{"formula": "Ba4AuN", "sg": "Cmcm", "xc": "DFT (r2SCAN)", "mean interband ε2 from 800 to 2500 nm": 17}